Simulation summary

## PrPm3Sm2N6 (space group No. 12)
DFT-r2SCAN results
formation energy from the elements: -1.66 eV per atom

## BaSr2F8 (space group Cm)
DFT-r2SCAN results
formation energy from the elements: -3.39 eV per atom

## ordered WSe0.5Te1.5 (space group No. 11)
r²SCAN+rVV10 results
formation energy from the elements: -0.19 eV per atom

## Sc4CuZn2Al (space group No. 166)
DFT-r2SCAN results
formation energy from the elements: -0.39 eV per atom